Simulation summary

r2SCAN+rVV10 run on Bi2SrSe4 [R-3m, No. 166] finished: unit cell volume (hexagonal axes, 21 atoms) = 619.7 Å³
r2SCAN meta-GGA run on Sn2InCuCo3Nb3 [Imm2, No. 44] finished: unit cell volume = 326.4 Å³, number of atoms in the cell = 20
DFT (PBEsol) run on WNi3Pt [Cm] finished: volume of the unit cell (10 atoms) = 122.8 Å³, volume per atom = 12.28 Å³
r2SCAN+D4 run on LaSI [P4/nmm] finished: cell volume (6 atoms) = 184.6 Å³, volume per atom = 30.76 Å³
EAM (force field) run on TiAl5 [P-3m1] finished: cell volume V (12 atoms) = 206.8 Å³
vdW-DF-cx run on L12-ordered Pt3Co finished: cell volume = 56.95 Å³, number of atoms in the cell = 4
rev-vdW-DF2 run on SnWS2Se2 [P3m1] finished: conventional cell volume (Z = 1) = 132.7 Å³, volume per atom = 22.12 Å³
r2SCAN meta-GGA run on Rh6Fe5V [P2/m, No. 10] finished: unit-cell volume (Z = 1) = 161.4 Å³
r2SCAN+U+rVV10 run on FeCaKCl5 [C2/c, No. 15] finished: cell volume V (32 atoms) = 909.1 Å³
r2SCAN meta-GGA run on SrCu4Si [Cmmm] finished: unit cell volume = 188.4 Å³, number of formula units Z = 2
DFT (PBEsol) run on TaScN2 [R3m, No. 160] finished: cell volume V (hexagonal axes) = 128.6 Å³, number of formula units Z = 3
HSE06+D3 run on coronene (C24H12) finished: cell volume V (Z = 2) = 698.1 Å³
r2SCAN meta-GGA run on NbInS2 [P-6m2, No. 187] finished: conventional cell volume (4 atoms) = 83.36 Å³
PET-MAD-S 1.6 (machine-learned potential) run on In3Pt2Sr [Cmcm, No. 63] finished: unit cell volume = 543.2 Å³, number of atoms in the cell = 24
r2SCAN meta-GGA run on Nb2Zr2CN3 [R-3m] finished: cell volume (hexagonal axes, 24 atoms) = 279.1 Å³, volume per atom = 11.63 Å³
r2SCAN meta-GGA run on AlCr2TiN4 [P3m1] finished: conventional cell volume = 152.5 Å³, number of atoms in the cell = 16